formula & space group & functional & formation energy relative to the convex hull [meV per atom] & atomization energy per atom [eV/atom] & DOS at E_F [per eV per atom] & Sommerfeld constant without mass enhancement [mJ/(mol K²)] & density [g/cm3] \\
\hline
BaRhCu2 & R-3m, no. 166 & r2SCAN & 7 & 3.93 & 0.48 & 4.56 & 7.06 \\
Mo2CuGa5 & P-4m2, no. 115 & r2SCAN & 4 & 3.86 & 0.12 & 2.24 & 8.67 \\